Calculations on tetragonal PtCu4 [I4/m] with EAM (force field) yield a cell volume V of 117.2 Å³ and a number of formula units Z of 2.